First-principles data

We ran r2SCAN on orthorhombic CaRuO<sub>4</sub> (space group Pbcn) and found that its unit cell volume is 315.6 Å³, its number of formula units Z is 4 and its volume per atom is 13.15 Å³.
When orthorhombic Mn<sub>2</sub>HgSn (space group Pmmm) is calculated with PBE (remark: not the ground state), the unit cell volume (Z = 1) is 72.53 Å³.